| Formula | Space group | System | Functional | Result |
|---|---|---|---|---|
| CsNaI2 | P4/nmm | - | PBEsol | softest optical mode frequency at q = 0 (negative if unstable) 14.78 1/cm; direction-averaged optical dielectric constant 3.006; orientationally averaged refractive index in the long-wavelength limit 1.734; Δn (ne − no) -0.010 |
| rhombohedral CaGa2As2O7 | R32 | - | MACE-MPA-0 (machine-learned potential) | softest optical mode frequency at q = 0 (negative if unstable) -62.54 1/cm |
| Nb2W3Co4 | P-3m1 | - | r²SCAN | softest optical mode frequency at q = 0 (negative if unstable) 96.40 1/cm |
| rhombohedral Fe7Ni | R-3m | - | PBEsol | softest optical mode frequency at q = 0 (negative if unstable) 157.9 1/cm |
| monoclinic Zn5Ge | C2/m | - | PBEsol | softest optical mode frequency at q = 0 (negative if unstable) 75.73 1/cm |
| orthorhombic TiAg | Pmma | +2.4% biaxial strain parallel to (010), zero out-of-plane strain | HSE06 | softest optical mode frequency at q = 0 (negative if unstable) 77.57 1/cm |
| monoclinic InAlBP3 | Cm | - | PBEsol | softest optical mode frequency at q = 0 (negative if unstable) 86.16 1/cm |
| K2InLiTeSe | I212121 | on the lattice of K2NaLiTeSe | PBEsol | softest optical mode frequency at q = 0 (negative if unstable) -91.58 1/cm |